Formula & Symmetry & Method & Result \\
\hline
tetragonal Ni₂Pd₃AuZn₆ & I4mm, no. 107 & GGA-PBEsol & unit cell volume (24 atoms) 317.7 Å³ \\
trigonal Ca₂MgH₆ & P3̄m1, no. 164 & r²SCAN & unit cell volume (9 atoms) 93.06 Å³ \\
orthorhombic TiPt₅ & Cmmm, no. 65 & GGA-PBEsol & unit cell volume (Z = 2) 178.6 Å³ \\
trigonal Pb₃Hg₃S₂Se₄ & P3̄m1, no. 164 & OFR2 & unit cell volume (12 atoms) 297.4 Å³ \\
monoclinic HfWNiSi₃ & Pm, no. 6 & r²SCAN & unit cell volume 88.13 Å³; number of atoms in the cell 6 \\
TaNbRu2Sb2 & Pm & r²SCAN & unit cell volume (24 atoms) 467.0 Å³; volume per atom 19.46 Å³ \\
cubic Ag₄SO & P4̄3m, no. 215 & r²SCAN+D3(BJ)-ATM & unit cell volume (Z = 1) 127.8 Å³; volume per atom 21.29 Å³ \\
orthorhombic Ni₆Rh₅Cu & Cmmm, no. 65 & r²SCAN & unit cell volume (24 atoms) 293.3 Å³ \\
rhombohedral ordered Cd₀.₂Hg₀.₄Zn₀.₄S & R3m, no. 160 & PET-OMAD-S (machine-learned potential) & unit cell volume (hexagonal axes, 30 atoms) 679.6 Å³; volume per atom 22.65 Å³ \\
trigonal MgBrI & P3m1, no. 156 & PET-MAD-S 1.6+D3(BJ) (machine-learned potential) & unit cell volume 90.20 Å³; number of formula units Z 1 \\
Cs3VSe4 & I-43m & r²SCAN & unit cell volume 639.4 Å³; number of formula units Z 2 \\
rhombohedral Zn₃SbBr₃ & R3m, no. 160 & r²SCAN+rVV10 & unit cell volume (hexagonal axes) 590.1 Å³; number of formula units Z 3; volume per atom 28.10 Å³ \\
tetragonal NiTh₄S₃ & I4/mmm, no. 139 & r²SCAN+rVV10 & unit cell volume (16 atoms) 376.6 Å³ \\
tetragonal KAgGa₂S₄ & I4̄2m, no. 121 & SevenNet-0 (machine-learned potential) & unit cell volume 397.4 Å³; number of atoms in the cell 16 \\
hexagonal Zr₃Rh₂AuAl₃ & P6̄2m, no. 189 & r²SCAN & unit cell volume (9 atoms) 158.8 Å³ \\
Cs3In3(PO4)4 & C2/c & r²SCAN & unit cell volume 1666 Å³; number of atoms in the cell 104 \\